DFT results

According to r2SCAN+U, EuFe<sub>4</sub>Cm<sub>3</sub>O<sub>12</sub> (Pm, No. 6) has a m<sub>e</sub>* of 19.00 mₑ. At the PET-OMat-S (machine-learned potential) level, Cu3PtNi2 (P3m1) (remark: without LO-TO splitting) shows a top zone-centre optical mode of 276 cm-1. According to r2SCAN with HSE06 band edges, the Sr vacancy in Sr<sub>3</sub>WN<sub>4</sub> (Pmn2<sub>1</sub>, No. 31) (Wyck. 2a, frac. coords. 0 0.14 0) has an ε(−/2−) − E<sub>v</sub> of 1.12 eV and an E<sub>c</sub> − ε(−/2−) of 2.01 eV. According to r²SCAN, CuAl<sub>5</sub>Se<sub>8</sub> (P-42m, No. 111) (for T = 600 K) has a median free path ℓ of the phonons that carry heat of 46 nm, a median heat-carrier speed of 2.2 km/s and a median relaxation time τ of the heat carriers of 19 ps. At the r²SCAN level, TiPd<sub>3</sub>Zn (C2/m, No. 12) shows an energy above the convex hull of 73 meV atom⁻¹, a cohesion energy of 4.25 eV per atom and a crystal density of 9.80 g/cm3. At the r²SCAN level, Sc<sub>2</sub>Se<sub>2</sub>S (C2/m, No. 12) shows a percentage lattice strain Δa/a at 1% volume dilatation of 0.33, a per cent change in b-axis length for a unit-cell volume change of 1 per cent of 0.31 and a % change in c per 1% change in cell volume of 0.37. According to HSE06 with spin–orbit coupling, GeP<sub>7</sub> (P2<sub>1</sub>/c, No. 14) has an undoped electrical conductivity over relaxation time at 600 K of 0.00014 ×10¹⁸ per Ω m s and an undoped electrical conductivity over relaxation time at 900 K of 0.0092 ×10¹⁸ per Ω m s. According to r2SCAN+rVV10, LaCeGeCl<sub>2</sub> (P3m1, No. 156) has a cell volume per atom of 28.8 Å³/atom. At the r²SCAN level, Ti<sub>4</sub>AlN<sub>2</sub> (Cmcm, No. 63) shows a shortest Ti–N distance of 2.07 angstrom and a shortest Ti–Al distance of 2.59 angstrom. According to r2SCAN+rVV10 with HSE06 band edges, NiF<sub>2</sub> (100) (P4<sub>2</sub>/mnm) on MoTe<sub>2</sub> (0001) (P6<sub>3</sub>/mmc) has a valence-band edge of NiF<sub>2</sub> above that of MoTe<sub>2</sub> of -3.74 eV and a conduction-band edge of NiF<sub>2</sub> above that of MoTe<sub>2</sub> of 1.04 eV. According to r2SCAN+rVV10 with HSE06 band edges, Ni (111) on top of WO<sub>3</sub> (−101) has an electron Schottky barrier of 0.0141 eV. According to r2SCAN+SOC, a neutral Zr vacancy (next to 2 C and 1 O) in Zr4CO (Pnc2) (24-atom cell, from the pure elements) (remark: doubtful: it includes the strain energy of another functional's geometry) has an energy of formation of 3.96 eV. At the r²SCAN level, PmHoO<sub>2</sub>Te (P2<sub>1</sub>/m, No. 11) (remark: 4f levels left out) shows an energy above the convex hull of 1 meV atom⁻¹, a crystal density of 7.40 g/cm3 and a spin-orbit-corrected formation energy per atom of -3.239 eV per atom. At the r²SCAN level, NaAgZr<sub>2</sub>F<sub>11</sub> (P-1, No. 2) shows a stiffness matrix element C<sub>11</sub> of 30.5 GPa, a stiffness matrix element C<sub>12</sub> of 17.5 GPa, a stiffness matrix element C<sub>13</sub> of 20.4 GPa, a stiffness matrix element C<sub>22</sub> of 46.6 GPa, a stiffness matrix element C<sub>23</sub> of 33.0 GPa and a stiffness matrix element C<sub>33</sub> of 118 GPa. At the r²SCAN level, Nb<sub>2</sub>Co<sub>2</sub>In (Cmmm, No. 65) shows a MFA critical temperature T<sub>c</sub> of 480 K. At the r2SCAN with HSE06 band edges level, an As-on-Ga antisite in GaAl<sub>3</sub>As<sub>4</sub> (P-43m, No. 215) (at the allowed chemical potentials that minimize its formation energy) shows a defect formation energy ΔH<sub>D</sub>,q (q = +2, E<sub>F</sub> = E<sub>V</sub>) of 0.01 eV, a defect formation energy ΔH<sub>D</sub>,q (q = +1, E<sub>F</sub> = E<sub>V</sub>) of 0.53 eV, a defect formation energy ΔH<sub>D</sub>,q (q = 0, E<sub>F</sub> = E<sub>V</sub>) of 1.51 eV, a defect formation energy ΔH<sub>D</sub>,q (q = -1, E<sub>F</sub> = E<sub>V</sub>) of 3.63 eV and a defect formation energy ΔH<sub>D</sub>,q (q = -2, E<sub>F</sub> = E<sub>V</sub>) of 5.68 eV.